Computed values

| Formula | Space group | Functional | Result |
|---|---|---|---|
| TlAgHgTe2 | C2/m, no. 12 | r2SCAN+rVV10 | electric field gradient Vzz at Tl -2.60 ×10²¹ V/m²; electric field gradient Vzz at Ag 16.1 ×10²¹ V/m²; (Vxx − Vyy)/Vzz at the Ag site 0.18 |
| K3SiH7 | C2/m, no. 12 | r2SCAN | electric field gradient Vzz at Si 1.12 ×10²¹ V/m²; (Vxx − Vyy)/Vzz at the Si site 0.03 |